PBEsol+DMFT run on Co₂MoCrTi₄ (P4/mmm), periodic 1/1 multilayer finished: Sommerfeld coefficient γ = 23.408 mJ/(mol K²)